Computed values

H3LiMn (space group Pmmn) | r²SCAN | mean Bader basin volume (Li) 3.4 Å³ | mean Bader basin volume (Mn) 10.9 Å³ | mean Bader basin volume (H) 7.1 Å³
Y6MgS8 (space group Fm-3m) | r²SCAN | mean Bader basin volume (Y) 15.0 Å³ | mean Bader basin volume (Mg) 5.7 Å³ | mean Bader basin volume (S) 29.4 Å³
Ge2IrMgSr (space group I-4m2) | r²SCAN | mean Bader basin volume (Sr) 18.3 Å³ | mean Bader basin volume (Mg) 5.7 Å³ | mean Bader basin volume (Ir) 27.8 Å³ | mean Bader basin volume (Ge) 24.6 Å³
CsKO3Po (space group P-3m1) | r²SCAN | mean Bader basin volume (Cs) 35.1 Å³ | mean Bader basin volume (K) 19.7 Å³ | mean Bader basin volume (Po) 27.1 Å³ | mean Bader basin volume (O) 19.3 Å³
ScPdAg2 (space group Pmmn) | r²SCAN | mean Bader basin volume (Sc) 10.8 Å³ | mean Bader basin volume (Pd) 20.5 Å³ | mean Bader basin volume (Ag) 18.8 Å³
As4BiSn3 (space group Cmmm) | r²SCAN+rVV10 | mean Bader basin volume (Sn) 22.0 Å³ | mean Bader basin volume (Bi) 25.3 Å³ | mean Bader basin volume (As) 25.7 Å³
Ag11Sb3 (space group Amm2) | r²SCAN | mean Bader basin volume (Ag) 17.9 Å³ | mean Bader basin volume (Sb) 23.3 Å³
Fr6Co2O5 (space group Cm) | r²SCAN+U+rVV10 | mean Bader basin volume (Fr) 37.4 Å³ | mean Bader basin volume (Co) 16.4 Å³ | mean Bader basin volume (O) 17.6 Å³
Ba3Au2Al2 (space group Immm) | r²SCAN | mean Bader basin volume (Ba) 31.8 Å³ | mean Bader basin volume (Au) 43.2 Å³ | mean Bader basin volume (Al) 22.8 Å³
Br8Cs6Pb (space group R-3) | r²SCAN+rVV10 | mean Bader basin volume (Cs) 38.5 Å³ | mean Bader basin volume (Pb) 25.2 Å³ | mean Bader basin volume (Br) 43.4 Å³
CoLa4Zn (space group F-43m) | r²SCAN | mean Bader basin volume (La) 28.6 Å³ | mean Bader basin volume (Co) 23.6 Å³ | mean Bader basin volume (Zn) 27.6 Å³
CGa2Ru2Sr (space group P4/mmm) | r²SCAN | mean Bader basin volume (Sr) 17.3 Å³ | mean Bader basin volume (Ru) 17.0 Å³ | mean Bader basin volume (Ga) 17.6 Å³ | mean Bader basin volume (C) 10.3 Å³
GaP (space group P42/mnm) | r²SCAN | mean Bader basin volume (Ga) 15.3 Å³ | mean Bader basin volume (P) 27.4 Å³
Ti3Mn2Ir (space group P4/mmm) | r²SCAN | mean Bader basin volume (Ti) 9.6 Å³ | mean Bader basin volume (Mn) 16.2 Å³ | mean Bader basin volume (Ir) 21.1 Å³
B6Cd4O13 (space group I-43m) | r²SCAN | mean Bader basin volume (Cd) 16.1 Å³ | mean Bader basin volume (B) 1.2 Å³ | mean Bader basin volume (O) 12.8 Å³
CeF8Na3 (space group Pm-3m) | r²SCAN | mean Bader basin volume (Na) 8.0 Å³ | mean Bader basin volume (Ce) 14.7 Å³ | mean Bader basin volume (F) 15.1 Å³
Pd5Y3 (space group Cmcm) | r²SCAN | mean Bader basin volume (Y) 14.8 Å³ | mean Bader basin volume (Pd) 22.5 Å³
VNiSb2 (space group Pnma) | r²SCAN | mean Bader basin volume (V) 12.2 Å³ | mean Bader basin volume (Ni) 13.8 Å³ | mean Bader basin volume (Sb) 23.7 Å³
La4Sb2AsP (space group P2/m) | r²SCAN+rVV10 | mean Bader basin volume (La) 23.6 Å³ | mean Bader basin volume (Sb) 43.1 Å³ | mean Bader basin volume (As) 36.6 Å³ | mean Bader basin volume (P) 35.1 Å³
Li3NaO6TeZn (space group C2) | r²SCAN | mean Bader basin volume (Na) 7.0 Å³ | mean Bader basin volume (Li) 3.2 Å³ | mean Bader basin volume (Zn) 8.9 Å³ | mean Bader basin volume (Te) 8.4 Å³ | mean Bader basin volume (O) 14.2 Å³
AlCa2Si3 (space group Imm2) | r²SCAN | mean Bader basin volume (Ca) 14.1 Å³ | mean Bader basin volume (Al) 14.1 Å³ | mean Bader basin volume (Si) 27.9 Å³
Br8CrCsZn2 (space group R-3) | r²SCAN+U+rVV10 | mean Bader basin volume (Cs) 38.2 Å³ | mean Bader basin volume (Zn) 13.8 Å³ | mean Bader basin volume (Cr) 10.3 Å³ | mean Bader basin volume (Br) 34.2 Å³
AgAl4Se7 (space group Pmn21) | r²SCAN+rVV10 | mean Bader basin volume (Ag) 27.8 Å³ | mean Bader basin volume (Al) 6.4 Å³ | mean Bader basin volume (Se) 37.6 Å³
FeRh2Zn (space group P4/mmm) | r²SCAN | mean Bader basin volume (Fe) 10.1 Å³ | mean Bader basin volume (Rh) 16.2 Å³ | mean Bader basin volume (Zn) 10.4 Å³
CoGa4Ni2 (space group I4/mmm) | r²SCAN | mean Bader basin volume (Co) 12.4 Å³ | mean Bader basin volume (Ni) 12.8 Å³ | mean Bader basin volume (Ga) 13.6 Å³
Au3PdSn4Sr2 (space group P-4m2) | r²SCAN | mean Bader basin volume (Sr) 20.2 Å³ | mean Bader basin volume (Pd) 23.7 Å³ | mean Bader basin volume (Au) 28.5 Å³ | mean Bader basin volume (Sn) 24.3 Å³
BaNi (space group P63/mmc) | r²SCAN+rVV10 | mean Bader basin volume (Ba) 42.6 Å³ | mean Bader basin volume (Ni) 20.4 Å³
La2Mg4PtAu (space group Amm2) | r²SCAN | mean Bader basin volume (La) 26.6 Å³ | mean Bader basin volume (Mg) 12.8 Å³ | mean Bader basin volume (Pt) 44.8 Å³ | mean Bader basin volume (Au) 43.5 Å³
Nb2Ru3Zn2 (space group C2/m) | r²SCAN | mean Bader basin volume (Nb) 13.1 Å³ | mean Bader basin volume (Ru) 17.9 Å³ | mean Bader basin volume (Zn) 13.2 Å³
TbReB4 (space group Pbam) | r²SCAN | mean Bader basin volume (Tb) 13.8 Å³ | mean Bader basin volume (Re) 14.5 Å³ | mean Bader basin volume (B) 8.5 Å³
BaCr2CuO8 (space group P-1) | r²SCAN+U | mean Bader basin volume (Ba) 23.7 Å³ | mean Bader basin volume (Cu) 8.9 Å³ | mean Bader basin volume (Cr) 7.0 Å³ | mean Bader basin volume (O) 14.2 Å³
Ba2BiAlS5 (space group Cmc21) | r²SCAN+rVV10 | mean Bader basin volume (Ba) 25.9 Å³ | mean Bader basin volume (Bi) 22.4 Å³ | mean Bader basin volume (Al) 5.6 Å³ | mean Bader basin volume (S) 31.8 Å³